Formula & Space group & Case & Method & Result \\
\hline
Ba2NF & #166 & P = 6 GPa & DD-RSH-CAM & calculated smallest direct gap 2.324 eV \\
TlKO2 & #164 & fixed KInO2 cell & rMGGAC & calculated smallest direct gap 2.043 eV \\
SnHfGe2O8 & #44 & (010)-oriented surface, 9.9 Å thick layer & DFT-HSE06 & calculated smallest direct gap 3.506 eV \\
MgNaTeI & #156 & - & DFT-HSE06 & calculated smallest direct gap 3.408 eV \\
CaCd2As2 & P-3m1 & - & evGW0@r2SCAN & calculated smallest direct gap 0.974 eV \\
Be2BaAs2 & #139 & fixed BaBe2P2 cell & DFT-HSE06 & calculated smallest direct gap 0.585 eV \\
Cu3I2ClBr6 & C2/m & on the lattice of Ag3I2ClBr6 & DFT-HSE06 & calculated smallest direct gap 0.751 eV \\
Pb2BaTe3 & #164 & - & DFT-HSE06 & calculated smallest direct gap 1.793 eV; shear modulus (Hill average) 21.72 GPa; Young's modulus (Hill average) 54.63 GPa; elastic constant C11 63.56 GPa; elastic constant C12 17.05 GPa; elastic constant C13 29.70 GPa \\
Al4Ga4Se7S & #156 & P = 4.5 GPa & r2SCAN+D3(BJ) & calculated smallest direct gap 1.690 eV \\
ordered BeTe0.75Se0.25 & #38 & ε_biax = +1% in the (010) plane & DFT-PBEsol & calculated smallest direct gap 1.777 eV \\
AlB2N3 & #119 & +2.25% (110) biaxial strain, out-of-plane dimension fixed & HSE12 & calculated smallest direct gap 5.412 eV \\
HfBi2SrO6 & #146 & - & HSE12 & calculated smallest direct gap 4.743 eV \\
InSc3N4 & R3m & +3.6% biaxial strain in the (0001) plane, other dimensions held & GW (G₀W₀@r2SCAN) & calculated smallest direct gap 2.379 eV \\
C10H14MgN4O8 & #2 & P = 3 GPa & OFR2 & calculated smallest direct gap 3.128 eV \\